Crystal; Symmetry; Case; Functional; Result; observed
2D heterostructure SiH/BiTeBr; -; -; r2SCAN+rVV10; "binding energy per unit area 6.95 meV Å⁻²; vertical distance between the layers 2.71 Å"; -
hexagonal ZnIn2S4; No. 164; at 300 K; r2SCAN+rVV10; "single-grain lattice thermal conductivity κ_l (a axis, 100 nm grain) 4.0 W/m-K; lattice thermal conductivity along the b axis within a single 100 nm grain 4.0 W/m-K; lattice contribution to the thermal conductivity along c within one grain of size 100 nm 0.41 W/m-K"; -
sulvanite-type Cu3TaSe4; P-43m; -; r2SCAN; "maximum phonon wavenumber 284 1/cm; highest Γ-point LO phonon wavenumber 284 1/cm; ⟨ω_ph⟩ 152 1/cm; Debye temperature from the mean lattice vibrational frequency 291 K; maximum phonon gap width Δω_max 60 1/cm; zero-point energy (ZPE) 28.2 meV per atom"; -
AuNb8Se20; No. 12; -; r2SCAN+rVV10; DOS at E_F 0.32 per eV per atom; -
HgCdTeSe; No. 160; -; r2SCAN+rVV10; "average on-site IFC (Hg) 73 N/m; average on-site IFC (Cd) 72 N/m; average on-site IFC (Te) 111 N/m; average on-site IFC (Se) 100 N/m"; -
Si; Ia-3; -2% biaxial strain in the (001) plane; WC; calculated band gap 0.0 eV; unstrained Si (BC8, Ia-3): band gap = 0.03 eV (direct)
CoPO3F·3H2O; No. 2; -; r2SCAN+U+rVV10; "electron density-of-states effective mass 21 m_e; conduction band effective density of states N_c at room temperature 2.4e+21 cm⁻³; energy distance to the next-lowest conduction band with the same spin orientation 0.94 eV; separation between the spin-up and spin-down conduction band minima 0.33 eV; effective hole mass 8.3 m_e; m_h* (∥ layers) 11 m_e"; -
rhombohedral TiNb3O6(10-11) with an orthorhombic NiSb2(010) overlayer; -; -; r2SCAN+rVV10; "d_min (film–substrate) 2.09 Å; interfacial dipole energy 0.22 eV"; -
GaS; No. 12; -; r2SCAN+rVV10; "Ga rms displacement from equilibrium along a, ⟨u_a²⟩^(1/2), at 298 K 0.114 Å; rms vibrational amplitude of Ga in the b direction at 298 K 0.098 Å; root-mean-square displacement of gallium along the c axis at 298 K 0.111 Å; S rms displacement from equilibrium along a, ⟨u_a²⟩^(1/2), at 298 K 0.114 Å; rms vibrational amplitude of S in the b direction at 298 K 0.094 Å; root-mean-square displacement of sulfur along the c axis at 298 K 0.108 Å"; -
AgCuF3(100); No. 62; 11.1 Å film; PBEsol; maximum site-projected spin moment 0.551 Bohr magnetons; -
BaBe2Si2O7; No. 31; native O interstitial; r2SCAN with HSE06 band edges; "trap level E_t − E_v (+/2+) 0.40 eV; trap depth E_c − E_t (+/2+) 7.23 eV; trap level E_t − E_v (0/+) 1.22 eV; trap depth E_c − E_t (0/+) 6.42 eV; trap level E_t − E_v (-/0) 3.48 eV; trap depth E_c − E_t (-/0) 4.15 eV"; -
Rb2UPuSe6; No. 225; -; r2SCAN+rVV10; "ħω_p (intraband, unscreened) 0.59 eV; energy of the lowest plasmon mode 11.59 eV; opaque-surface solar absorptance α_sol 73 %; T_vis of a 10 nm film 64 %; interband ε_2 averaged over 800–2500 nm 7.0"; -
Ti2SnSe6; No. 162; at 1 GPa; HSE06+D3(BJ); calculated band gap 0.0 eV; -
AlTaO4; No. 30; at 600 K; r2SCAN; "lattice component of thermal conductivity (κ_l) 4.0 W/m-K; isotopically pure κ_ph 4.0 W/m-K; κ_L at 100 nm grain size 3.2 W/m-K; lattice thermal diffusivity 1.1 mm²/s; constant-volume heat capacity 3.70 MJ/(m³ K); anharmonic linewidth/frequency (heat-capacity-weighted, %) 4.5"; -
BaMgAs2; No. 42; -; r2SCAN+rVV10; average volume per atom 27 Å³ per atom; -
La3Sc2Se7; No. 12; -; r2SCAN+rVV10; "real part of the dielectric function at 633 nm 7.8; imaginary part of the dielectric function at 633 nm 0.53"; -